First-principles data

r2SCAN predicts that Na$_{3}$Mn$_{2}$CrSe$_{6}$ [C2/m, monoclinic] has a field gradient Vzz (Mn) of 0.57 ×10²¹ V/m², a field gradient's asymmetry (Mn) of 0.08, a quadrupole coupling size (Mn) of 4.54 MHz, a highest NQR line (Mn) of 1.36 MHz, a field gradient Vzz (Cr) of 0.54 ×10²¹ V/m² and a field gradient's asymmetry (Cr) of 0.06.

r2SCAN predicts that CuAuSb3 [P-6c2] has a field gradient Vzz (Cu) of -0.59 ×10²¹ V/m², a field gradient's asymmetry (Cu) of 0.00, a quadrupole coupling size (Cu) of 3.13 MHz, a highest NQR line (Cu) of 1.57 MHz, a field gradient Vzz (Sb) of -11.3 ×10²¹ V/m² and a field gradient's asymmetry (Sb) of 0.07.

r2SCAN gives Sr$_{2}$TaN$_{3}$ [C2/c, monoclinic] a field gradient Vzz (Ta) of -13.4 ×10²¹ V/m², a field gradient's asymmetry (Ta) of 0.71, a quadrupole coupling size (Ta) of 1031 MHz and a highest NQR line (Ta) of 209 MHz.

r2SCAN predicts that Sc$_{8}$Rh$_{2}$Al [Imm2, orthorhombic] has a field gradient Vzz (Rh) of 7.79 ×10²¹ V/m², a field gradient's asymmetry (Rh) of 0.80, a field gradient Vzz (Al) of -1.16 ×10²¹ V/m², a field gradient's asymmetry (Al) of 0.61, a quadrupole coupling size (Al) of 4.11 MHz and a highest NQR line (Al) of 1.16 MHz.

r2SCAN predicts that Fe2Pd8Sn [C2/m] has a field gradient Vzz (Fe) of -1.39 ×10²¹ V/m², a field gradient's asymmetry (Fe) of 0.11, a field gradient Vzz (Sn) of -7.67 ×10²¹ V/m² and a field gradient's asymmetry (Sn) of 0.12.

r2SCAN predicts that ZrTiRh$_{2}$ [P4/mmm, tetragonal] has a field gradient Vzz (Zr) of -7.15 ×10²¹ V/m², a field gradient's asymmetry (Zr) of 0.00, a quadrupole coupling size (Zr) of 30.4 MHz, a highest NQR line (Zr) of 9.12 MHz, a field gradient Vzz (Ti) of 0.98 ×10²¹ V/m² and a field gradient's asymmetry (Ti) of 0.00.

r2SCAN predicts that LaPt4P6 [C2/c] has a field gradient Vzz (La) of -5.64 ×10²¹ V/m², a field gradient's asymmetry (La) of 0.06, a quadrupole coupling size (La) of 28.1 MHz and a highest NQR line (La) of 6.01 MHz.

r²SCAN+rVV10 gives Pb2USe4 [Pbam, no. 55] a field gradient Vzz (Pb) of -6.02 ×10²¹ V/m² and a field gradient's asymmetry (Pb) of 0.72.

r2SCAN gives Ti$_{6}$CrGa$_{2}$ [P$\bar{6}$2m, hexagonal] a field gradient Vzz (Cr) of 3.80 ×10²¹ V/m², a field gradient's asymmetry (Cr) of 0.10, a quadrupole coupling size (Cr) of 13.8 MHz, a highest NQR line (Cr) of 6.91 MHz, a field gradient Vzz (Ga) of 10.0 ×10²¹ V/m² and a field gradient's asymmetry (Ga) of 0.04.

r2SCAN predicts that BaCoN$_{3}$ [C2/m, monoclinic] has a field gradient Vzz (Ba) of 4.19 ×10²¹ V/m², a field gradient's asymmetry (Ba) of 0.93, a quadrupole coupling size (Ba) of 23.9 MHz, a highest NQR line (Ba) of 13.6 MHz, a field gradient Vzz (Co) of -8.95 ×10²¹ V/m² and a field gradient's asymmetry (Co) of 0.44.

r2SCAN predicts that Ti$_{3}$Nb [Amm2, orthorhombic] has a field gradient Vzz (Nb) of 7.87 ×10²¹ V/m², a field gradient's asymmetry (Nb) of 0.68, a quadrupole coupling size (Nb) of 60.9 MHz and a highest NQR line (Nb) of 9.77 MHz.

r2SCAN gives FeNi$_{3}$P$_{2}$ [Ibam, orthorhombic] a field gradient Vzz (Fe) of -1.32 ×10²¹ V/m², a field gradient's asymmetry (Fe) of 0.26, a field gradient Vzz (P) of -4.91 ×10²¹ V/m² and a field gradient's asymmetry (P) of 0.48.